Calculated properties

1. TaNbN2 (P4/mmm): DFT-PBEsol cell volume V 41.90 Å³, number of formula units Z 1
2. hexagonal SiGe (P63mc): Tersoff (force field) conventional cell volume 170.2 Å³, number of atoms in the cell 8
3. tetragonal TaNb2 (I4/mmm): DFT-r2SCAN cell volume (Z = 2) 108.1 Å³
4. zinc blende mercuric sulfide: DFT-PBEsol cell volume V 202.9 Å³, number of atoms in the cell 8, volume per atom 25.36 Å³
5. trigonal PtNiSn2 (P-3m1): DFT-PBE unit cell volume 76.84 Å³, number of formula units Z 1
6. trigonal ReMoS3Se (P3m1): PBE+D3(BJ) unit-cell volume (6 atoms) 104.8 Å³
7. orthorhombic Ta3V2W (Cmmm): PET-MAD-S 1.6 (machine-learned potential) unit-cell volume (12 atoms) 195.4 Å³
8. tetragonal AlSi2Se6 (I-42d): r²SCAN+rVV10 volume of the conventional unit cell (Z = 4) 904.3 Å³
9. monoclinic La4Mg3W3O18 (C2/m): DFT-HSE06 unit-cell volume (112 atoms) 1455 Å³, volume per atom 12.99 Å³
10. hexagonal Hf6NiGa2 (P-62m): mBEEF unit cell volume (Z = 1) 167.2 Å³
11. rhombohedral NaInTa(PO4)3 (R3c): DFT-r2SCAN conventional cell volume (hexagonal axes, Z = 6) 1480 Å³, volume per atom 13.70 Å³
12. monoclinic Ba2Hf3S8 (C2/m): DFT-PBEsol cell volume V (Z = 2) 685.2 Å³
13. SnGeTe2 (R3m): PET-OMAD-S (machine-learned potential) cell volume (hexagonal axes) 339.9 Å³, number of formula units Z 3
14. tetragonal Ti2Fe4SnC (P4/mmm): PET-OMat-S (machine-learned potential) volume of the conventional unit cell (Z = 1) 95.11 Å³
15. tetragonal MoTc4AlSi2 (I4/mcm): DFT-r2SCAN conventional cell volume (32 atoms) 439.0 Å³, volume per atom 13.72 Å³
16. tetragonal UMn2P2 (I4/mmm): DFT-r2SCAN unit cell volume (Z = 2) 159.0 Å³